Calculations on BeHgZnTe3 (Imm2) with DFT (PBEsol) yield a unit cell volume of 333.6 Å³ and a number of formula units Z of 2.
Calculations on ordered InP0.75Sb0.25 (R3m) with DFT (r2SCAN) yield a unit cell volume (hexagonal axes, 24 atoms) of 671.2 Å³.